Computed values

r²SCAN run on Ti2FePtSb2 (I-42d) finished: computed minimum vertical gap between the valence and conduction bands = 1.05 eV, computed Eg (with SOC) = 1.00 eV
r²SCAN run on Re6Ac4O19 (I23) finished: total magnetic moment per atom = 0.0 μB per atom
r2SCAN+rVV10 with HSE06 band edges run on ordered Mg0.5Cd0.25Zn0.25Se (I-42m), Li atom occupying a Cd lattice site (remark: further charges may be stable) finished: transition level ε(0/-) measured from the VBM = 0.62 eV, transition level ε(0/-) measured down from the CBM = 2.10 eV
HSE06 + spin-orbit coupling run on Si2Te (Cmcm) finished: undoped electrical conductivity over relaxation time along the a axis at 300 K = 1.7 ×10¹⁸ per Ω m s, undoped electrical conductivity over relaxation time along the a axis at 600 K = 6.8 ×10¹⁸ per Ω m s, undoped electrical conductivity over relaxation time along the a axis at 900 K = 14 ×10¹⁸ per Ω m s, undoped electrical conductivity over relaxation time along the b axis at 300 K = 0.34 ×10¹⁸ per Ω m s, undoped electrical conductivity over relaxation time along the b axis at 600 K = 1.3 ×10¹⁸ per Ω m s, undoped electrical conductivity over relaxation time along the b axis at 900 K = 2.8 ×10¹⁸ per Ω m s
r²SCAN run on ScMoSi (Pnma) finished: total magnetic moment per atom = 0.0 μB per atom
r²SCAN run on a-Fe83B12P5 (remark: a learned potential made the glass; this method failed its lab check) finished: phonon thermal conductivity at 300 K = 0.93 W/m·K
r2SCAN+U run on CuCoF5 (C2/c) finished: bulk modulus divided by modulus of rigidity = 1.37, longitudinal elastic wave velocity (vl) = 4.16 km s⁻¹, sound velocity vT (shear mode) = 2.53 km s⁻¹, vm = 2.80 km s⁻¹, Debye characteristic temperature = 359 K, minimum lattice thermal conductivity = 0.95 W/m·K
r²SCAN run on RuMnTi2 (P4/mmm) finished: Ti–Mn nearest-neighbor distance = 2.63 angstrom, Ti–Ru nearest-neighbor distance = 2.63 angstrom